First-principles data

Task: estimate the r2SCAN+rVV10 result for rhombohedral Na4LiBi (R3m).
Answer: cell volume V (hexagonal axes) 577.6 Å³ and number of atoms in the cell 18

Task: estimate the WC result for trigonal SrVZnF6 (P312).
Answer: cell volume V (Z = 1) 130.5 Å³ and volume per atom 14.50 Å³

Q: What does DFT-HSE06 give for Ca2MgSi2O7 (P-421m)?
A: The cell volume V (Z = 2) is 307.2 Å³.

Q: What does DFT-PBEsol give for monoclinic PdAsP (Cc)?
A: The cell volume V (12 atoms) is 216.1 Å³.

Task: estimate the DFT-r2SCAN result for α-potassium octahydrotriborate.
Answer: cell volume V 235.7 Å³ and number of atoms in the cell 24

Task: estimate the DFT-HSE06 result for hexagonal CdZnSSe (P6_3mc).
Answer: cell volume V 194.4 Å³, number of formula units Z 2 and volume per atom 24.29 Å³

Q: What does AM05 give for trigonal ordered CdS0.25Se0.75 (P3m1)?
A: The cell volume V (8 atoms) is 222.5 Å³.

Q: What does DFT-r2SCAN give for rhombohedral HfIrNiSi3 (R3m)?
A: The cell volume V (hexagonal axes) is 281.6 Å³ and the number of formula units Z is 3.

Task: estimate the DFT-r2SCAN result for AgPd2Se3 (P-3m1).
Answer: cell volume V (12 atoms) 246.2 Å³

Task: estimate the DFT-HSE06 result for Zn3Al2SeS5 (P1).
Answer: cell volume V (11 atoms) 239.1 Å³

Task: estimate the PET-OMat-S (machine-learned potential) result for tetragonal silver orthovanadate (I-42m).
Answer: cell volume V (16 atoms) 253.6 Å³

Task: estimate the PET-OMat-S (machine-learned potential) result for WMoCo5Ir (Amm2).
Answer: cell volume V (Z = 2) 194.3 Å³ and volume per atom 12.14 Å³

Task: estimate the r2SCAN+rVV10 result for orthorhombic ScSI (Pmmn).
Answer: cell volume V (Z = 2) 176.8 Å³

Q: What does DFT-r2SCAN give for orthorhombic HfTaZn (Ima2)?
A: The cell volume V (12 atoms) is 213.1 Å³.

Task: estimate the revTPSS result for Tc2FeAl3 (Pmmm).
Answer: cell volume V 80.70 Å³ and number of formula units Z 1

Task: estimate the r2SCANh result for triclinic Cu16In8Al7AsSe16S16 (P1).
Answer: cell volume V 1375 Å³ and number of atoms in the cell 64

Task: estimate the PET-MAD-S 1.6 (machine-learned potential) result for rhombohedral platinum monogermanide (R-3m) (remark: doubtful: it relaxed to a cell whose proportions differ from the given one's by over 8%).
Answer: cell volume V (hexagonal axes, 12 atoms) 273.2 Å³

Q: What does MACE-MPA-0 (machine-learned potential) give for monoclinic CaNiSi2 (C2/m)?
A: The cell volume V is 138.6 Å³, the number of atoms in the cell is 8 and the volume per atom is 17.32 Å³.

Q: What does DFT-r2SCAN give for Al2AsSb (P3m1)?
A: The cell volume V is 104.4 Å³ and the number of atoms in the cell is 4.

Task: estimate the DFT-r2SCAN result for orthorhombic CsN (Immm).
Answer: cell volume V 240.8 Å³ and number of atoms in the cell 8

Task: estimate the r2SCAN+rVV10 result for orthorhombic NaSrBi (Pnma).
Answer: cell volume V (Z = 4) 397.3 Å³

Q: What does r2SCAN+D3(BJ) give for orthorhombic ScHOSe (Cmc2_1)?
A: The cell volume V (Z = 4) is 270.4 Å³ and the volume per atom is 16.90 Å³.

Task: estimate the DFT-r2SCAN result for V2MnPd8 (C2/m).
Answer: cell volume V 323.5 Å³ and number of formula units Z 2

Task: estimate the DFT-r2SCAN result for hexagonal Zr4SbC2As (P-6m2).
Answer: cell volume V 138.0 Å³, number of atoms in the cell 8 and volume per atom 17.25 Å³

Task: estimate the DFT-r2SCAN result for monoclinic Ga10Ge2O19 (Pm).
Answer: cell volume V (31 atoms) 390.0 Å³ and volume per atom 12.58 Å³

Task: estimate the DFT-PBEsol result for orthorhombic ordered Zr0.25Ti0.75N (Pmmm).
Answer: cell volume V 79.92 Å³, number of atoms in the cell 8 and volume per atom 9.990 Å³

Q: What does PW91 give for rhombohedral In2NAs (R3m)?
A: The cell volume V (hexagonal axes, 12 atoms) is 273.1 Å³.

Q: What does GFN1-xTB (tight binding) give for triclinic SnSi2Ge3 (P1)?
A: The cell volume V (6 atoms) is 147.0 Å³ and the volume per atom is 24.50 Å³.

Task: estimate the HSE06+D3 result for triclinic Y2Cl2IBr3 (P1).
Answer: cell volume V 298.1 Å³, number of formula units Z 1 and volume per atom 37.26 Å³

Q: What does DFT-r2SCAN give for monoclinic CsGaBP2O8(OH) (P2_1/c)?
A: The cell volume V (Z = 4) is 762.0 Å³.

Q: What does DFT-PBEsol give for hexagonal Hf3Rh2In3 (P-62m)?
A: The cell volume V (8 atoms) is 153.0 Å³.

Q: What does r2SCAN+D3(BJ)-ATM+SOC give for In3GaP3Bi (Cm)?
A: The cell volume V is 426.2 Å³ and the number of formula units Z is 2.